Calculated properties

Crystal; Space group; Method; Plasma frequency [eV]; Rms Fermi velocity [×10⁵ m/s]; Resistivity times mean free path [×10⁻¹⁶ Ω m²]; Lowest plasma frequency [eV]; Highest plasma frequency [eV]; Resistivity times mean free path along best axis [×10⁻¹⁶ Ω m²]
Sc3Ru5Si2; P4/mbm; r²SCAN; 3.47; 3.19; 14.4; 2.79; 4.54; 9.05